DFT results

crystal  symmetry  theory  remark  magnetic moment per formula unit [μB]
orthorhombic intermetallic FeCo₅  Cmmm  DFT (r2SCAN)  -  12.43
Sr3MnSn2O9  P-3m1  r2SCAN+U  -  0.00
orthorhombic sodium oxide (Na₂O₂)  Cmce  DFT-PBEsol  -  0.00
rhombohedral intermetallic FeAl  R-3m  PBEsol+SOC  not the ground state  1.95
rhombohedral Ag₈F₆S  R-3  DFT (r2SCAN)  -  0.00
Rb2PaNp3O12  P1  DFT (r2SCAN)  -  2.00
tetragonal B₂Cu₂O₆Sr  I4/mcm  DFT-PBEsol  not the ground state  0.02
monoclinic As₁₆Co₇IrO₄₈  C2/m  r2SCAN+U  the magnetic order is undecided  2.00
VZr2Se2S4  C2/m  HSE06+D3(BJ)  doubtful: the cell isn't fully relaxed; another spin order may be lower  1.00
hexagonal tantalum osmium beryllium silicide (Ta₃Os₃BeSi₂)  P-62m  DFT (r2SCAN)  -  0.00
Mg3V2Ga  Fd-3m  DFT-PBE  -  0.00
BeZr6Br12  R-3  r2SCAN+rVV10  -  0.00
monoclinic F₂LiO₂Os  P2/c  DFT (r2SCAN)  -  0.00
Sc7Pt2Te2  Imm2  r2SCAN+rVV10  the magnetic order is undecided  0.67
CrFe2Ni5  I4/mmm  DFT (r2SCAN)  -  5.54
tetragonal intermetallic Y₂MnNi  I4₁md  DFT (r2SCAN)  -  0.00
Mn3Rh5Sb2  R-3m  DFT (r2SCAN)  -  15.86
rhombohedral nickel iridium boride (NiIr₃B₃)  R-3  r2SCAN+rVV10  -  0.00
rhombohedral chromium vanadium oxide (CrVO₃)  R3c  DFT-PBEsol  not the ground state  4.99
tetragonal Ag₂GeMnSe₄  I-42m  DFT-PBEsol  not the ground state  4.99
trigonal scandium hafnium nitride (ScHf₂N₃)  P-3m1  r2SCAN+rVV10  -  0.00
Cu2RuO5  Cc  DFT (r2SCAN)  -  0.00
trigonal intermetallic MoRhCo₂  P3m1  DFT-PBEsol  another spin order may be lower  2.58
KAlTe2  I-42d  DFT (r2SCAN)  -  0.00
Cr2SiO4  Fddd  r2SCAN+U  in its own antiferromagnetic order  0.00
monoclinic B₃LiS₆Sr  Cc  r2SCAN+rVV10  -  0.00
Fe4CoGa5  P4/mmm  rev-vdW-DF2  another spin order may be lower  2.23
GaAl2As3  Cc  DFT (r2SCAN)  -  0.00
rhombohedral rubidium palladium platinum oxide (Rb₂Pd₃PtO₆)  R-3m  DFT (r2SCAN)  -  0.00
monoclinic sodium lithium nickel oxide (Na₄Li₂NiO₄)  P2₁/m  PBE+U  another spin order may be lower  2.00
MgAs2N4  R-3  DFT (r2SCAN)  -  0.00
tetragonal intermetallic CaCuZn₂Al₄  P4/mmm  DFT (r2SCAN)  -  0.00